{"compound": "kesterite AgCuZnSnSe4", "system": "Sr_Ag center, in the growth that favours it most", "method": "r2SCAN+rVV10 with HSE06 band edges", "formation energy with the Fermi level at midgap [eV]": 1.63}
{"compound": "monoclinic lithium boronitride", "system": "N_i center, in the growth that favours it most", "method": "r2SCAN with HSE06 band edges", "formation energy with the Fermi level at midgap [eV]": 3.85}
{"compound": "elemental silicon", "system": "Al_Si center, in the growth that favours it most", "method": "r2SCAN with HSE06 band edges", "formation energy with the Fermi level at midgap [eV]": 0.88}
{"compound": "KBi2CuS4", "space_group": "Cmc2_1, no. 36", "system": "Pb_Bi center, site 4a at 0 0.35 0.21, in the growth that favours it most", "method": "r2SCAN with HSE06 band edges", "remark": "further charges may be stable", "formation energy with the Fermi level at midgap [eV]": 0.28}
{"compound": "Al2Ge2O7", "space_group": "C2/c, no. 15", "system": "Ge_Al center, in the growth that favours it most", "method": "r2SCAN with HSE06 band edges", "formation energy with the Fermi level at midgap [eV]": 0.16}
{"compound": "Ca2BiF", "space_group": "P2_1/c, no. 14", "system": "O_F center, in the growth that favours it most", "method": "r2SCAN+rVV10 with HSE06 band edges", "remark": "further charges may be stable", "formation energy with the Fermi level at midgap [eV]": 0.34}
{"compound": "LaY3O6", "space_group": "C2", "system": "Cl on O's site, site 4c at 0.16 0.41 0.02, in the growth that favours it most", "method": "r2SCAN with HSE06 band edges", "remark": "further charges may be stable", "formation energy with the Fermi level at midgap [eV]": 0.47}
{"compound": "wurtzite aluminium arsenide", "space_group": "P6_3mc, no. 186", "system": "N_As center, in the growth that favours it most", "method": "r2SCAN with HSE06 band edges", "formation energy with the Fermi level at midgap [eV]": 2.10}
{"compound": "γ-tellurium(IV) oxide", "space_group": "P2_12_12_1, no. 19", "system": "Sb_Te center, in the growth that favours it most", "method": "r2SCAN with HSE06 band edges", "formation energy with the Fermi level at midgap [eV]": 0.51}
{"compound": "MgP2", "space_group": "P4_32_12, no. 96", "system": "V_P center, site 8b at 0.02 0.02 0.63, in the growth that favours it most", "method": "r2SCAN with HSE06 band edges", "formation energy with the Fermi level at midgap [eV]": 2.16}
{"compound": "BaAgSeF", "space_group": "P4/nmm, no. 129", "system": "Ag_Ba center, in the growth that favours it most", "method": "r2SCAN with HSE06 band edges", "formation energy with the Fermi level at midgap [eV]": 0.71}
{"compound": "Ge2TeSe", "space_group": "R3m, no. 160", "system": "Se_Te center, in the growth that favours it most", "method": "r2SCAN+rVV10 with HSE06 band edges", "formation energy with the Fermi level at midgap [eV]": 0.07}